DFT results

According to DFT (r2SCAN), Sr2Al3Si4 in Cmce has a spectral position of the reflectivity minimum of 490 nm and a dip reflectivity R_dip of 58 %.
According to DFT (r2SCAN), Mg5IrAg in P4/mmm has a spectral position of the reflectivity minimum of 460 nm and a dip reflectivity R_dip of 56 %.
At the DFT (r2SCAN) level, the Hf-Pt compound HfPt₇ in I4/mmm shows a spectral position of the reflectivity minimum of 660 nm and a dip reflectivity R_dip of 65 %.
According to r²SCAN+rVV10, the plutonium arsenide PuAs in Fm-3m has a spectral position of the reflectivity minimum of 400 nm and a dip reflectivity R_dip of 29 %.
At the DFT (r2SCAN) level, the Ba-Sr-La-Rh compound BaSr₂LaRh in P4/mmm shows a spectral position of the reflectivity minimum of 630 nm and a dip reflectivity R_dip of 48 %.
At the DFT (r2SCAN) level, Rh6Ga5Al in Immm shows a spectral position of the reflectivity minimum of 620 nm and a dip reflectivity R_dip of 41 %.
At the DFT (r2SCAN) level, the gold hafnium nitride AuHfN in R-3m shows a spectral position of the reflectivity minimum of 430 nm and a dip reflectivity R_dip of 37 %.
At the DFT (r2SCAN) level, Co2FeGa in Fm-3m shows a spectral position of the reflectivity minimum of 460 nm and a dip reflectivity R_dip of 53 %.
At the DFT (r2SCAN) level, the W-Fe-Zn compound WFe₂Zn in Fm-3m shows a spectral position of the reflectivity minimum of 480 nm and a dip reflectivity R_dip of 50 %.
At the DFT (r2SCAN) level, Ca4MgAg in P4/mmm shows a spectral position of the reflectivity minimum of 460 nm and a dip reflectivity R_dip of 54 %.
According to DFT (r2SCAN), the calcium gallium germanide Ca₂Ga₂Ge in C2/m has a spectral position of the reflectivity minimum of 700 nm and a dip reflectivity R_dip of 51 %.
At the DFT (r2SCAN) level, the Cr-Ni-Pt compound CrNiPt₂ in P4/mmm shows a spectral position of the reflectivity minimum of 630 nm and a dip reflectivity R_dip of 54 %.
At the DFT (r2SCAN) level, the yttrium iridium oxide YIrO₅ in C2/c shows a spectral position of the reflectivity minimum of 440 nm and a dip reflectivity R_dip of 21 %.
According to DFT (r2SCAN), SrPd6Si4 in P-6m2 has a spectral position of the reflectivity minimum of 470 nm and a dip reflectivity R_dip of 42 %.
At the DFT (r2SCAN) level, Nb₄SnB₂P in P-6m2 shows a spectral position of the reflectivity minimum of 410 nm and a dip reflectivity R_dip of 45 %.
According to DFT (r2SCAN), the Sc-Ti-Rh compound ScTi₄Rh₅ in P4/mmm has a spectral position of the reflectivity minimum of 530 nm and a dip reflectivity R_dip of 42 %.